Simulation summary

## monoclinic V2Pt3 (space group C2/m)
r2SCAN+D4 results
ρ_calc: 15.76 g/cm³
formation energy with respect to competing phases: 45 meV per atom
electronic density of states at the Fermi level N(E_F): 0.79 per eV per atom

## LaZrN2 (space group P4/nmm)
r2SCAN results
ρ_calc: 6.44 g/cm³
atomisation energy per atom: 6.41 eV atom⁻¹
electronic density of states at the Fermi level N(E_F): 0.297 per eV per atom

## monoclinic PdSe2 (space group C2/c)
r2SCAN+rVV10 results
ρ_calc: 7.17 g/cm³
formation energy with respect to competing phases: -47 meV per atom
atomisation energy per atom: 3.61 eV atom⁻¹
electronic density of states at the Fermi level N(E_F): 0.04 per eV per atom
lab value: PdSe2 (distorted pyrite-type orthorhombic, Pbca): density 6.77 g/cm³

## TaTe4I (space group P-1)
r2SCAN+D4 results
ρ_calc: 6.80 g/cm³
formation energy with respect to competing phases: -6 meV per atom

## hexagonal ThIrGa (space group P-62m)
r2SCAN results
ρ_calc: 13.31 g/cm³
atomisation energy per atom: 6.29 eV atom⁻¹
electronic density of states at the Fermi level N(E_F): 0.57 per eV per atom

## tetragonal NaSn (space group P4/mmm)
r2SCAN+rVV10 results
ρ_calc: 4.67 g/cm³
atomisation energy per atom: 2.52 eV atom⁻¹
electronic density of states at the Fermi level N(E_F): 0.39 per eV per atom

## tetragonal RhGa3 (space group P4_2/mnm)
r2SCAN results
ρ_calc: 7.50 g/cm³
formation energy with respect to competing phases: 16 meV per atom
atomisation energy per atom: 3.92 eV atom⁻¹
electronic density of states at the Fermi level N(E_F): 0.15 per eV per atom

## rhombohedral Y3ScGe3 (space group R3c)
r2SCAN results
ρ_calc: 5.32 g/cm³
formation energy with respect to competing phases: 32 meV per atom
atomisation energy per atom: 4.98 eV atom⁻¹
electronic density of states at the Fermi level N(E_F): 0.06 per eV per atom

## trigonal ordered In0.25Ga0.75Se0.75S0.25 (space group P3m1)
vdW-DF-cx results
ρ_calc: 4.93 g/cm³
formation energy with respect to competing phases: 19 meV per atom

## cubic ordered CsHf0.5Zr0.5Te3 (space group Fm-3m)
r2SCAN results
ρ_calc: 5.82 g/cm³
atomisation energy per atom: 3.65 eV atom⁻¹
electronic density of states at the Fermi level N(E_F): 0.49 per eV per atom

## rhombohedral ordered Na0.625Li0.375NbO3 (space group R3), no spin
r2SCAN results
ρ_calc: 4.53 g/cm³
atomisation energy per atom: 5.99 eV atom⁻¹

## orthorhombic RbLuHf2O6 (space group Pmc2_1)
r2SCAN+rVV10 results
ρ_calc: 9.07 g/cm³
formation energy with respect to competing phases: 45 meV per atom
atomisation energy per atom: 7.11 eV atom⁻¹